Computed values

Crystal  Space group  Theory  Absolute value of the spin moment μS at the Pu site (SOC included) [μ_B]  Absolute value of the spin moment μS at the N site (SOC included) [μ_B]  Spin contribution to the total magnetic moment with SOC [μB per formula unit]
AcN4Pu2  Fd-3m, no. 227  DFT (r2SCAN)  3.25  0.19  6.71